First-principles data

- IrPdZnGa (space group P4mm): r2SCAN energy above the convex hull 24 meV per atom, E_coh 4.39 eV per atom, electronic DOS g(EF) 0.24 per eV per atom, band value of the electronic specific heat coefficient 2.24 mJ/(mol K²), density ρ 12.98 g/cm3, DFT+SOC formation energy -0.490 eV per atom
- PtSi2 (space group Pnnm): r²SCAN, harmonic ratio of the frequencies just above and just below the lowest phonon gap in r2SCAN (1 for a gapless spectrum) 1.04, r2SCAN-calculated energy of zero-point motion 44.4 meV per atom, r2SCAN phonon entropy Sph(298 K) 79.8 J/(mol K)
- Gd₂Pt (space group Pnma): r2SCAN energy above the convex hull 10 meV per atom, E_coh 5.49 eV per atom, electronic DOS g(EF) 0.85 per eV per atom, band value of the electronic specific heat coefficient 6.03 mJ/(mol K²), density ρ 10.97 g/cm3, DFT+SOC formation energy -0.910 eV per atom
- RuAsTe (space group P2₁/c): r2SCAN entropy of lattice vibrations at 50 K 5.7 J/(mol K), entropy of lattice vibrations at 100 K 25.8 J/(mol K), entropy of lattice vibrations at 200 K 63.9 J/(mol K), entropy of lattice vibrations at 298 K 90.9 J/(mol K), entropy of lattice vibrations at 600 K 141.3 J/(mol K), entropy of lattice vibrations at 1000 K 179.1 J/(mol K)